DFT results

When Sc4AsS4 [I4/m] is calculated with r2SCAN meta-GGA, the permittivity at 633 nm (ε1) is 6.6 and the permittivity at 633 nm (ε2) is 5.2.
We ran r2SCAN meta-GGA on BaCu2Ge2 [I4/mmm] and found that its permittivity at 633 nm (ε1) is 3.3 and its permittivity at 633 nm (ε2) is 16.
We ran r2SCAN meta-GGA on Ni$_2$GaAs [P2$_1$/c] and found that its permittivity at 633 nm (ε1) is -0.45 and its permittivity at 633 nm (ε2) is 21.
When Co$_3$Al$_3$Si [R-3m] is calculated with r2SCAN meta-GGA, the permittivity at 633 nm (ε1) is -3.5 and the permittivity at 633 nm (ε2) is 12.
We ran r²SCAN+rVV10 on Sb1 Si1 Te2 Y4 [#10] and found that its permittivity at 633 nm (ε1) is 8.0 and its permittivity at 633 nm (ε2) is 11.
When Hf$_3$GeCN [P-3m1] is calculated with r2SCAN meta-GGA, the permittivity at 633 nm (ε1) is -3.7 and the permittivity at 633 nm (ε2) is 21.
When LaYRhPd [Amm2] is calculated with r2SCAN meta-GGA, the permittivity at 633 nm (ε1) is 2.0 and the permittivity at 633 nm (ε2) is 21.
When Ag5In2Ga4 [C2/m] is calculated with r2SCAN meta-GGA, the permittivity at 633 nm (ε1) is -24 and the permittivity at 633 nm (ε2) is 22.